Calculated properties

Q: What does r2SCAN + spin-orbit coupling give for free carriers (electrons) in SrZn2N2 (space group P-3m1, #164)?
A: The Seebeck coefficient at 900 K (doping 1e+18 per cm³) is -387 μV/K, the Seebeck coefficient at 900 K (doping 1e+19 per cm³) is -205 μV/K and the Seebeck coefficient at 900 K (doping 1e+20 per cm³) is -77 μV/K.

Task: estimate the r2SCAN+rVV10 result for amorphous (HfO2)0.621(Y2O3)0.193(Al2O3)0.186 (remark: a learned potential made the glass).
Answer: Cahill-Pohl minimum thermal conductivity at 300 K 0.99 W/(m K), Cahill-Pohl minimum thermal conductivity at high temperature 1.1 W/(m K), longitudinal speed of sound 5.25 km/s and transverse speed of sound 2.81 km/s

Task: estimate the r2SCAN meta-GGA result for NiAu2Ga6 (space group P-3m1, #164).
Answer: net magnetic moment 0.00 μB per atom

Task: estimate the r2SCAN meta-GGA result for TaFeRh2 (space group P4/mmm, #123).
Answer: shear modulus 109 GPa, Young's modulus 285 GPa, Poisson ratio 0.30, density 12.9 g/cm³, hydrostatic bulk modulus 242 GPa and universal anisotropy index 0.43

Q: What does r2SCAN meta-GGA give for Hf2FePtSb2 (space group I-42d, #122)?
A: The mean electron effective mass is 2.10 electron masses.

Task: estimate the DFT (PBEsol) result for NdBiSbO4Br (space group I4/mmm, #139) (on the lattice of NdBiSbO4I).
Answer: calculated band gap 0.00 eV

Task: estimate the r2SCAN meta-GGA result for CrMn2FeN (space group P4/mmm, #123).
Answer: density 6.38 g/cm³

Task: estimate the HSE06 hybrid DFT result for N on O's site next to Y on Zr's site in monoclinic ZrO2 (space group P21/c) (remark: N_O–Y_Zr(+6) has rearranged away from the named sites; the host may rearrange around N_O–Y_Zr(+6); N_O–Y_Zr(+6) may not be converged; the host may rearrange around Y_Zr(+1)).
Answer: binding energy (positive if they attract) (N_O(+5) + Y_Zr(+1) → N_O–Y_Zr(+6)) 1.05 eV

Q: What does r2SCAN+rVV10 give for a-Hf₂₆.₂La₆.₅Si₁.₇O₆₅.₆ (remark: a learned potential made the glass)?
A: The harmonic heat capacity (100 K) is 0.125 J/(g K), the harmonic heat capacity (150 K) is 0.183 J/(g K), the harmonic heat capacity (200 K) is 0.228 J/(g K), the harmonic heat capacity (250 K) is 0.261 J/(g K), the harmonic heat capacity (300 K) is 0.286 J/(g K) and the harmonic heat capacity (400 K) is 0.317 J/(g K).

Q: What does r2SCAN meta-GGA give for AgNiSe2 (space group R-3m, #166)?
A: The Neel temperature is 309 K, the mean field temperature is 391 K, the Curie Weiss temperature is 315 K and the magnon bandwidth is 332 meV.

Q: What does r2SCAN meta-GGA give for La2NiPdSi4 (space group Amm2)?
A: The plasma frequency is 4.19 eV, the rms Fermi velocity is 5.55 ×10⁵ m/s, the resistivity times mean free path is 16.7 ×10⁻¹⁶ Ω m², the lowest plasma frequency is 3.15 eV, the highest plasma frequency is 4.68 eV and the resistivity times mean free path along best axis is 13.6 ×10⁻¹⁶ Ω m².

Task: estimate the r2SCAN+rVV10 result for NdMgBi2 (space group P4/nmm, #129) (no spin).
Answer: volume 28.8 Å³ per atom

Task: estimate the r2SCAN+rVV10 result for Na2Sn3Cl8 (space group C2/m, #12).
Answer: formation energy -1.43 eV per atom

Q: What does r2SCAN meta-GGA give for Ca2Ni4PtGe3 (space group P-4m2)?
A: The mean Bader basin volume (Ca) is 12.8 Å³, the mean Bader basin volume (Ni) is 14.8 Å³, the mean Bader basin volume (Pt) is 21.9 Å³ and the mean Bader basin volume (Ge) is 18.5 Å³.

Task: estimate the r2SCAN meta-GGA result for the S-Al pair (SO–AlGa) in beta-gallium(III) oxide (remark: Al_Ga–S_O(+6) can rearrange into a lower defect; Al_Ga–S_O(+6) may not be converged; the host may rearrange around Al_Ga–S_O(+6)).
Answer: metastable transition level above valence band (+6/+5) -0.13 eV

Task: estimate the r2SCAN+rVV10 result for W2AgTe4 (space group P3m1) (on the lattice of Nb2AgTe4).
Answer: density of states within about 0.2 eV of the Fermi level 0.539 states/eV per atom

Q: What does r2SCAN+rVV10 give for Ba3Bi2 (space group I-42d, #122)?
A: The shear modulus is 14.8 GPa, the Young's modulus is 36.7 GPa, the Poisson ratio is 0.24, the density is 6.08 g/cm³, the hydrostatic bulk modulus is 23.7 GPa and the universal anisotropy index is 0.26.

Q: What does r2SCAN meta-GGA give for Pd2SeS3 (space group P21, #4)?
A: The density is 5.14 g/cm³, the energy above competing phases is 10 meV/atom and the cohesive energy is 3.59 eV/atom.

Q: What does r2SCAN meta-GGA give for Zr5Al3P (space group P63/mcm, #193)?
A: The absorption of a small sphere in water (400 to 700 nm) is 17 μm²/μm³ and the absorption of a small sphere in water (700 to 1350 nm) is 5.0 μm²/μm³.

Task: estimate the r2SCAN+U result for Sr6Mn2RuO12 (space group C2/m, #12).
Answer: mean Bader charge (Sr) 1.60 e, mean Bader charge (Mn) 1.90 e, mean Bader charge (Ru) 2.07 e and mean Bader charge (O) -1.29 e

Q: What does r2SCAN meta-GGA give for ScZr4Ti (space group P-1, #2)?
A: The plasma frequency is 2.17 eV, the rms Fermi velocity is 2.29 ×10⁵ m/s, the resistivity times mean free path is 25.9 ×10⁻¹⁶ Ω m², the lowest plasma frequency is 2.03 eV, the highest plasma frequency is 2.33 eV and the resistivity times mean free path along best axis is 22.6 ×10⁻¹⁶ Ω m².

Q: What does r2SCAN, averaged at 300 K, over all directions give for YAgO2 (space group R-3m, #166)?
A: The mean hole mass is 1.59 mₑ.

Q: What does r2SCAN with HSE06 band edges give for an O atom occupying a N lattice site (ON) in Al7BN8 (space group Cm, #8) (site 2a at 0.42 0 0.67, in the growth that favours it most) (remark: further charges may be stable)?
A: The formation energy with Fermi level at valence band top (charge +1) is -3.25 eV.

Task: estimate the r2SCAN+rVV10 result for a stack of two AlGeTe monolayers.
Answer: normal stiffness 34.8 GPa/nm, shear stiffness 10.4 GPa/nm and gap between the layers' outermost nuclei 3.597 Å